DFT results

Experimentally, SnO2 (P42/mnm) has a band gap of 3.6 eV (n-type). PBEsol gives rutile stannic oxide [P42/mnm, tetragonal] (initially in the rutile phase) a theoretical lowest direct band-gap energy E_dir of 0.919 eV.